First-principles data

Ca3Sn2O7 (Cmcm), n-type carriers | r2SCAN + spin-orbit coupling | highest power factor over relaxation time (300 K) 2.8 ×10¹⁰ W/(m K² s) | highest power factor over relaxation time (600 K) 7.6 ×10¹⁰ W/(m K² s) | highest power factor over relaxation time (900 K) 13 ×10¹⁰ W/(m K² s)